Calculated properties

When CuHg2InTeS3 (#1) is calculated with GGA-PBEsol, the modulus of rigidity (Hill average) is 19.17 GPa, the polycrystalline Young's modulus (Hill) is 51.96 GPa, the ν (Hill average) is 0.355, the longitudinal wave velocity of the polycrystalline aggregate is 3.575 km/s, the speed of sound (shear waves, polycrystal) is 1.694 km/s and the Debye temperature from elastic constants is 194.2 K.

When LaSbOTe2 (#129) is calculated with r2SCAN+rVV10, the density of states at the Fermi level with spin-orbit coupling is 0.015 per eV per atom.

We ran HSE06 hybrid DFT on LiAgTe (#216) and found that its theoretical smallest direct gap is 1.62 eV, its theoretical energy gap including spin-orbit interaction is 1.38 eV and its theoretical direct band gap with SOC is 1.38 eV.

We ran r2SCAN+U on CeTm2O4 (#12) (remark: 4f moments left out) and found that its largest atomic magnetic moment is 0.91 Bohr magnetons, its magnetic polarization J is 0.00 T and its energy by which FM order is favored over the best competing order is -2.7 meV per magnetic atom.

We ran r2SCAN+rVV10 on GeSF2 (Pnna) and found that its effective mass of electrons is 0.55 m_e.

We ran r2SCAN meta-GGA on defect chalcopyrite MnGa2S4 (300 K) and found that its median free path of the heat carriers is 120 nm, its median heat-carrier speed is 2.7 km/s and its median relaxation time τ of the heat carriers is 41 ps.

When the (031) surface of Ba8Pt5 (Amm2) (ending in half a plane of Ba over Pt and Ba) is calculated with r2SCAN meta-GGA, the work function φ is 2.3 eV.

When SrCu2BSe4 (I-42m) is calculated with r2SCAN meta-GGA, the real dielectric function ε1(633 nm) is 4.5 and the imaginary dielectric function ε2(633 nm) is 1.8.